DFT results

IrAsS (Pmn21); DFT-r2SCAN; electron effective mass m*: 0.60 m_0
Ca₂Ti₆O₁₁N₂ (Cm, no. 8); r2SCAN shifted to the HSE06 gap; refractive index at 589 nm in a direction 12° from the a axis: 2.25; refractive index along the b axis at 589 nm: 2.34; refractive index at 22° from [001] at a wavelength of 589 nm: 2.45